## Mo3W5 (space group P4/mmm)
DFT-r2SCAN results
unit cell volume (8 atoms): 126.4 Å³

## W12CrFe7O48 (space group R3)
r²SCAN+U results
unit cell volume (hexagonal axes, 204 atoms): 3539 Å³
volume per atom: 17.35 Å³

## TaOsRh2 (space group P4/mmm)
BEEF-vdW results
unit cell volume: 60.00 Å³
number of atoms in the cell: 4

## D022 HfAl3 (space group I4/mmm)
DFT-PBEsol results
unit cell volume: 135.3 Å³
number of atoms in the cell: 8